Ag4ZnSn (P4/mmm) by r2SCAN → energy width ΔE of the hyperbolic window 0.00 eV, interband ε2 averaged over 800–2500 nm 36
boron nitride (0001) (P6₃/mmc) covered by strontium indate (100) (Pnma) by r²SCAN+rVV10 with HSE06 band edges → valence band offset (SrIn₂O₄ relative to BN) 0.415 eV, conduction band offset (SrIn₂O₄ relative to BN) -1.61 eV
tetragonal TlNa₂PSe₄ (I4̄2m), at 4 GPa by r2SCAN → lowest q = 0 optical phonon frequency ν_opt (minus sign if imaginary) 12.11 cm^-1, mean electronic dielectric constant ε∞ 6.094, long-wavelength index of refraction (isotropic average) 2.469, birefringence (ne − no) 0.156
monoclinic Cu₂Na₃SbO₆ (C2/m) by r2SCAN → enthalpy of formation -1.46 eV atom⁻¹